Ag₃Cu₃P₂S₈ (space group P1), 300 K / DFT-r2SCAN / median phonon MFP for thermal transport: 29 nm / κ-weighted median phonon speed: 1.8 km/s / median phonon lifetime (heat-carrying modes): 12 ps